Calculated properties

At the DFT-r2SCAN level, the (111) face of orthorhombic Co4Ni4PtAl intermetallic (space group Cmmm, no. 65) shows a surface energy per unit area of 2.4 J/m2.
According to DFT-r2SCAN, the (10-11) face of hexagonal B2Mg has a surface energy per unit area of 1.9 J/m2.